When SmBO3 in P-1, #2 is calculated with DFT (r2SCAN), the hole Fröhlich coupling constant is 5.59 and the mean longitudinal optical phonon energy is 59 meV.

When Cs3TiF7 in P4/mbm, #127 is calculated with DFT (r2SCAN), the hole Fröhlich coupling constant is 19.6 and the mean longitudinal optical phonon energy is 27 meV.

When Hf3O3N2 in Cmc21, #36 is calculated with DFT (r2SCAN), the hole Fröhlich coupling constant is 2.95, the hole-polaron binding energy E_b is 250 meV, the polaron effective mass m_p* (holes) is 5.8 m_0 and the mean longitudinal optical phonon energy is 81 meV.